Computed values

Task: estimate the r2SCAN result for 3R-tantalum(IV) sulfide.
Answer: minimum plasma frequency over polarization directions 0.59 eV, second-highest principal plasma energy divided by the highest 1, α_sol (flat surface) 69 %, visible light transmittance of a film 10 nm thick 72 %, −ε1/ε2 at 633 nm 0.00 and reflectance at 633 nm 22 %

Q: What does r2SCAN give for Sc₇O₂N₅ (Immm)?
A: The minimum plasma frequency over polarization directions is 4.40 eV, the second-highest principal plasma energy divided by the highest is 0.96, the α_sol (flat surface) is 45 %, the visible light transmittance of a film 10 nm thick is 95 %, the −ε1/ε2 at 633 nm is 0.32 and the reflectance at 633 nm is 28 %.

Q: What does r2SCAN give for Cs7B12H12 (Pm-3) (wavelength: 555, thickness: 200)?
A: The minimum plasma frequency over polarization directions is 1.35 eV, the second-highest principal plasma energy divided by the highest is 1, the optical transmission window width above the lowest-energy plasmon is 5.21 eV, the reflectance at 555 nm is 3 %, the −ε1/ε2 at 555 nm is 0.00 and the CIELAB lightness is 23.

Q: What does r2SCAN give for Al₆N₅ (P3m1)?
A: The minimum plasma frequency over polarization directions is 0.05 eV, the second-highest principal plasma energy divided by the highest is 1, the α_sol (flat surface) is 63 %, the −ε1/ε2 at 555 nm is 0.00 and the reflectance at 555 nm is 35 %.

Task: estimate the r²SCAN+rVV10 result for La₄Al₃O₁₀ (I4/mmm).
Answer: minimum plasma frequency over polarization directions 0.44 eV, second-highest principal plasma energy divided by the highest 1, α_sol (flat surface) 84 %, visible light transmittance of a film 200 nm thick 22 %, −ε1/ε2 at 555 nm 0.00 and reflectance at 555 nm 10 %

Q: What does r2SCAN give for K₃BaSi₈ (P6/mmm)?
A: The minimum plasma frequency over polarization directions is 1.80 eV, the second-highest principal plasma energy divided by the highest is 1, the α_sol (flat surface) is 52 %, the visible light transmittance of a film 10 nm thick is 80 %, the −ε1/ε2 at 633 nm is 0.00 and the reflectance at 633 nm is 28 %.